First-principles data

DFT (r2SCAN) run on Tl2Ba2O5 [Ima2] finished: unit cell volume = 656.6 Å³, number of formula units Z = 4, volume per atom = 18.24 Å³
DFT-PBEsol run on NiRuSrSi2 [I-4m2] finished: volume of the conventional unit cell (Z = 2) = 168.3 Å³, volume per atom = 16.83 Å³
r²SCAN+rVV10 run on SnK5O3 [C2/m] finished: unit cell volume (36 atoms) = 973.4 Å³
hybrid DFT (HSE06) run on VRh7 [Fm-3m] finished: cell volume V (Z = 4) = 427.3 Å³
DFT (r2SCAN) run on Zr3ZnS [Cmcm] finished: unit-cell volume = 394.4 Å³, number of formula units Z = 4
DFT (r2SCAN) run on Rb2BaCd2O4 [C2/m] finished: unit-cell volume = 381.3 Å³, number of atoms in the cell = 18, volume per atom = 21.18 Å³
DFT (r2SCAN) run on HfSnP2O8 [C2/c] finished: conventional cell volume (48 atoms) = 731.5 Å³
PET-OMat-S+D3(BJ) (machine-learned potential) run on ScTaCl8 [P2] finished: unit cell volume (Z = 1) = 264.0 Å³
MACE-MPA-0 (machine-learned potential) run on PdPtMo [Imm2] finished: volume of the conventional unit cell (Z = 2) = 92.09 Å³
DFT (r2SCAN) run on Ru4GeSi3 [R3] finished: unit cell volume (hexagonal axes) = 320.9 Å³, number of atoms in the cell = 24, volume per atom = 13.37 Å³
r²SCAN+SOC run on SnCu2Y [Fm-3m] finished: cell volume (16 atoms) = 286.0 Å³
DFT-PBEsol run on FeBi2F8 [C2/m] finished: unit-cell volume (22 atoms) = 317.4 Å³
optB86b-vdW run on In2GeSe4 [C2/c] finished: cell volume V (Z = 4) = 700.3 Å³
r²SCAN+rVV10 run on chromyl fluoride [P2_1/c] finished: unit cell volume (20 atoms) = 244.4 Å³
r²SCAN+U run on Hf4Fe3BaO12 [Im-3] finished: conventional cell volume = 491.6 Å³, number of formula units Z = 2, volume per atom = 12.29 Å³
SevenNet-l3i5 (machine-learned potential) run on ZnPdMn2 [P4/mmm] (remark: doubtful: it relaxed to a cell whose proportions differ from the given one's by over 8%) finished: cell volume = 59.91 Å³, number of atoms in the cell = 4, volume per atom = 14.98 Å³
MACE-MPA-0 (machine-learned potential) run on tetragonal magnesium orthotitanate finished: unit cell volume (28 atoms) = 310.0 Å³, volume per atom = 11.07 Å³
HSEsol+SOC run on AlCo2Ge2 [P-3m1] finished: unit cell volume = 63.42 Å³, number of atoms in the cell = 5
r²SCAN+rVV10 run on C13H10BrN5O8 [P1] finished: conventional cell volume (Z = 1) = 384.4 Å³
DFT (r2SCAN) run on W2Ta3Ti2 [C2/m] finished: unit cell volume (Z = 2) = 238.4 Å³
DFT (r2SCAN) run on AuTa2Hf [P4/nmm] finished: volume of the unit cell (Z = 2) = 149.4 Å³
DFT (r2SCAN) run on Ba2GeSiP4 [P4_12_12] finished: unit cell volume (64 atoms) = 1630 Å³
DFT (r2SCAN) run on IrOsMo2N [Pmma] finished: volume of the conventional unit cell (20 atoms) = 255.2 Å³, volume per atom = 12.76 Å³
r²SCAN+rVV10 run on Ti4CTe5 [C2/m] finished: volume of the conventional unit cell (Z = 2) = 447.2 Å³
EAM (force field) run on NiAl5 [C2/m] finished: unit cell volume = 189.2 Å³, number of atoms in the cell = 12
DFT (r2SCAN) run on PdRuZr4 [P4/mmm] finished: unit cell volume (6 atoms) = 117.1 Å³, volume per atom = 19.52 Å³
DFT (r2SCAN) run on GaNi8Sb2 [C2/m] finished: volume of the conventional unit cell (22 atoms) = 278.3 Å³, volume per atom = 12.65 Å³
DFT (r2SCAN) run on Mn3As2 [C2/m] finished: volume of the unit cell = 341.4 Å³, number of formula units Z = 4
DFT (r2SCAN) run on Ho2Sn2O7 [Fd-3m] finished: unit cell volume (Z = 8) = 1111 Å³, volume per atom = 12.62 Å³
DFT (r2SCAN) run on Ti2BO [P-6m2] finished: volume of the conventional unit cell (Z = 4) = 162.9 Å³
SevenNet-l3i5 (machine-learned potential) run on SnSiO4 [P321] finished: volume of the unit cell (12 atoms) = 239.1 Å³
SevenNet-l3i5+D3(BJ) (machine-learned potential) run on La2Cu2O2SSe [P4mm] finished: unit cell volume (Z = 1) = 135.6 Å³, volume per atom = 16.95 Å³